[GGA-PBEsol] Mo2IrRu5Al4 (space group I4/mmm): unit cell volume (24 atoms) = 326.2 Å³
[r²SCAN] intermetallic MnCo₂ (space group No. 227): unit cell volume (Z = 8) = 293.5 Å³
[GGA-PBE] strontium copper fluoride SrCuF₄ (space group No. 148): unit cell volume (hexagonal axes, 54 atoms) = 916.9 Å³
[LDA] indium gallium nitride InGaN₂ (space group No. 26): unit cell volume = 103.7 Å³, number of formula units Z = 2